Calculated properties

crystal  space group  method  result
double perovskite Sr2NdTaO6  -  r²SCAN  shear modulus 68.9 GPa; Young's modulus 178 GPa; Poisson ratio 0.29; density 6.70 g/cm³; hydrostatic bulk modulus 140 GPa; universal anisotropy index 0.28
TaZn3  Pm-3m  r²SCAN  states at the Fermi level 0.29 per eV per atom
La4CoRu  P21/c  r²SCAN  field gradient Vzz (Co) -3.94 ×10²¹ V/m²; field gradient's asymmetry (Co) 0.62; quadrupole coupling size (Co) 40.0 MHz; highest NQR line (Co) 8.22 MHz; field gradient Vzz (Ru) -3.76 ×10²¹ V/m²; field gradient's asymmetry (Ru) 0.73
Ti3PdAl2C  Fd-3m  r²SCAN  interband ε2 (3 eV) 13; interband ε2 (5 eV) 9.1